1. ordered Hf$_{0.75}$Zr$_{0.25}$N [P-6m2, no. 187]: PET-OMAD-S (machine-learned potential) (remark: without LO-TO splitting) highest zone-center phonon 633 cm⁻¹
2. Rb$_{2}$LiVO$_{4}$ [Cmc2$_{1}$, no. 36]: DFT (PBE) magnetic moment 0.00 μB per atom